First-principles data

* PaOBrCl [R3m]: r2SCAN+rVV10 magnetisation 0.13 T, spin polarisation at Fermi level 100 %
* Am2TiO4 [I4/mmm]: r2SCAN+U magnetisation 1.73 T, spin polarisation at Fermi level 87 %
* Co3(AsO4)2 [I-4]: r2SCAN+U magnetisation 0.079 T
* Sr2IrPt3As4 [P-4m2]: r2SCAN magnetisation 0.027 T, spin polarisation at Fermi level -5 %
* Pd3Ag [Imm2]: r2SCAN magnetisation 0.13 T, spin polarisation at Fermi level -43 %
* Rh2Pt5 [C2/m]: r2SCAN magnetisation 0.45 T, spin polarisation at Fermi level 4 %
* Zr2NbPd9 [P4/mmm]: r2SCAN magnetisation 0.073 T, spin polarisation at Fermi level 76 %
* BaAgCu2Cl6 [P-1]: r2SCAN+U+rVV10 magnetisation 0.044 T, spin polarisation at Fermi level -99 %